Computed values

Q: What does r2SCAN+rVV10 give for BiPu [Fm-3m, no. 225]?
A: The Pu 6d projected DOS at the Fermi level (states/eV per Pu atom) is 0.088, the Pu 5f projected DOS at the Fermi level (states/eV per Pu atom) is 0.88, the Bi 6s projected DOS at the Fermi level (states/eV per Bi atom) is 0.001 and the Bi 6p projected DOS at the Fermi level (states/eV per Bi atom) is 0.028.